First-principles data

HSE06 gives a (001)-oriented SrP7 surface (space group P2_1/c) (P termination above Sr, from the bulk band edges) a surface ionization energy of 4.77 eV.

TASK predicts that a 2D form of Li2H6PtO6 (space group P-3) (2 layers) has a surface ionization energy of 4.45 eV.

PBEsol predicts that a (3-2-12)-oriented Sr6NaO6F surface (space group R-3) has a surface ionization energy of 3.65 eV.

HSE06 predicts that the (001) surface of Sr2Cu2ZnO2S2 (space group I4/mmm) (ending in half a plane of S over 2 Cu, from the bulk band edges) has a surface ionization energy of 7.00 eV.

HSE06 predicts that a (10-10)-oriented ScFe2F9 surface (space group P-3m1) (half a plane of F termination above FeF, 2 F and ScF, from the bulk band edges) has a surface ionization energy of 11.79 eV.

PBEsol predicts that a (11-20)-oriented Zn2STe surface (space group R3m) (6.1 Å film) has a surface ionization energy of 5.52 eV.

HSE06 gives a (110)-oriented Bi2PdCs2 surface (space group Cmcm) (Cs termination above Bi and Cs, from the bulk band edges) a surface ionization energy of 2.72 eV.

r²SCAN gives the (110) surface of Ag2CdGeS4 (space group Pmn21) (ending in Cd over S, from the bulk band edges) a surface ionization energy of 5.58 eV.